We ran DFT-LDA on FeRhAu (P4/nmm) and found that its density of states N(E) averaged over approximately E_F ± 0.2 eV is 1.037 states/eV per atom, its spin polarization ratio near the Fermi energy is -7.16 %, its maximum atom-resolved spin moment is 2.591 Bohr magnetons, its spin-orbit-induced magnetic anisotropy energy (positive for an easy axis) is 0.148 meV/atom, its K_u is 1.682 MJ/m³ and its local orbital moment on the most magnetic species is 0.075 Bohr magnetons.

We ran r²SCAN on Co6 Ta1 V1 (Pmm2) (remark: doubtful) and found that its density of states N(E) averaged over approximately E_F ± 0.2 eV is 0.750 states/eV per atom, its spin polarization ratio near the Fermi energy is -40.44 %, its G_VRH is 81.73 GPa, its Young's modulus (Voigt–Reuss–Hill average) is 216.0 GPa, its maximum atom-resolved spin moment is 1.496 Bohr magnetons and its Poisson's ratio ν_H in the Hill approximation is 0.322.

When Cu1 Eu4 Pd1 Zn2 (P6̄m2) is calculated with rVV10+SOC (remark: doubtful), the density of states N(E) averaged over approximately E_F ± 0.2 eV is 2.093 states/eV per atom.

When Ge1 Si5 Ta2 W1 (C2) is calculated with DFT-LDA, the density of states N(E) averaged over approximately E_F ± 0.2 eV is 0.245 states/eV per atom.

We ran r²SCAN on the (100) surface of Ag2In3 (P4/mbm) (11.2 Å film) and found that its density of states N(E) averaged over approximately E_F ± 0.2 eV is 0.359 states/eV per atom.

We ran HSE on Ag1 Cu1 Ga2 W4 (Pm) ((001) in-plane biaxial strain of -1.5%) and found that its density of states N(E) averaged over approximately E_F ± 0.2 eV is 0.364 states/eV per atom, its strain energy E_s is 8.017 meV/atom and its average in-plane stress (tensile positive) is -5.270 GPa.

When Au1 Cu1 Y1 (I4mm) is calculated with r²SCAN, the density of states N(E) averaged over approximately E_F ± 0.2 eV is 0.354 states/eV per atom, the mean magnitude of the group velocity on the Fermi surface is 6.448 10⁵ m/s, the Drude plasma energy ħω_p averaged over directions is 4.790 eV, the intraband plasma frequency ω_p (E ∥ ab) is 4.871 eV, the c-axis unscreened plasma energy is 4.625 eV and the orientation-averaged ρλ product is 15.37 10⁻¹⁶ Ω m².

We ran r²SCAN on Bi2 Ga4 In1 P3 (R3m) and found that its density of states N(E) averaged over approximately E_F ± 0.2 eV is 0.076 states/eV per atom.

When YSc2InN (P4/mmm) is calculated with DFT-LDA, the density of states N(E) averaged over approximately E_F ± 0.2 eV is 0.435 states/eV per atom.

We ran GGA-PBEsol on NbZn2Ga (P4/mmm) and found that its density of states N(E) averaged over approximately E_F ± 0.2 eV is 0.215 states/eV per atom, its mean magnitude of the group velocity on the Fermi surface is 7.307 10⁵ m/s, its G_VRH is 88.64 GPa, its Young's modulus (Voigt–Reuss–Hill average) is 220.3 GPa, its stiffness matrix element C11 is 251.2 GPa and its stiffness matrix element C12 is 97.37 GPa.

We ran r²SCAN on a slab model of the (110) surface of Rh8 Ti1 (~11 Å thick ({100} of the parent cubic lattice), outermost Rh replaced by Pt) and found that its density of states N(E) averaged over approximately E_F ± 0.2 eV is 0.988 states/eV per atom.

When Nb (Fddd) is calculated with OFR2, the density of states N(E) averaged over approximately E_F ± 0.2 eV is 1.097 states/eV per atom and the mean magnitude of the group velocity on the Fermi surface is 5.663 10⁵ m/s.

When Rh1 Ru2 Ta1 (I4̄m2) (fixed TaRhCu₂ cell) is calculated with DFT-LDA, the density of states N(E) averaged over approximately E_F ± 0.2 eV is 0.807 states/eV per atom and the mean magnitude of the group velocity on the Fermi surface is 4.691 10⁵ m/s.

We ran GGA-PBEsol on ordered GaTe₀.₅Se₀.₅ (R3̄m) (sheared by +4.5% between the [112̄0] and [11̄00] axes) and found that its density of states N(E) averaged over approximately E_F ± 0.2 eV is 0.398 states/eV per atom, its mean magnitude of the group velocity on the Fermi surface is 9.429 10⁵ m/s, its strain energy E_s is 4.010 meV/atom and its shear stress τ is 1.185 GPa.

We ran GGA-PBEsol on P6 Sc5 Y1(010) (C2/m) (16.9 Å thick film) and found that its density of states N(E) averaged over approximately E_F ± 0.2 eV is 0.216 states/eV per atom.

When LaCoO3 (R-3c) is calculated with DFT-LDA, the density of states N(E) averaged over approximately E_F ± 0.2 eV is 0.611 states/eV per atom.

When S1 Sc2 (P4/nmm) is calculated with LDA (VWN), the density of states N(E) averaged over approximately E_F ± 0.2 eV is 0.839 states/eV per atom.

When Rh3Pt4 (Immm) (at 2 GPa) is calculated with r²SCAN, the density of states N(E) averaged over approximately E_F ± 0.2 eV is 1.708 states/eV per atom.

When Mg1 N4 Ni1 Th2 (Pmm2) is calculated with GGA-PBEsol, the density of states N(E) averaged over approximately E_F ± 0.2 eV is 0.254 states/eV per atom.

We ran GGA-PBEsol on Nb2Ni (P4/nmm) (on the lattice of Nb2Pd) and found that its density of states N(E) averaged over approximately E_F ± 0.2 eV is 1.037 states/eV per atom.

When a 2D form of S2 Ta1 (bilayer, parallel stacking, S above a hollow site) is calculated with r²SCAN+D3(BJ), the density of states N(E) averaged over approximately E_F ± 0.2 eV is 0.753 states/eV per atom and the bilayer binding energy is 0.418 J m-2.

When LuZrTi2P2 (I4mm) (-0.75% biaxial strain in the (001) plane) is calculated with HSE, the density of states N(E) averaged over approximately E_F ± 0.2 eV is 0.454 states/eV per atom, the strain energy E_s is 1.756 meV/atom and the average in-plane stress (tensile positive) is -2.346 GPa.

We ran GGA-PBEsol on In1 Ru1 Zr1(001) (Cmcm) (11.0 Å thick film) and found that its density of states N(E) averaged over approximately E_F ± 0.2 eV is 0.877 states/eV per atom.

When Al1 Sb2 Zr1 (Amm2) is calculated with MS-PBEl, the density of states N(E) averaged over approximately E_F ± 0.2 eV is 0.286 states/eV per atom and the mean magnitude of the group velocity on the Fermi surface is 6.753 10⁵ m/s.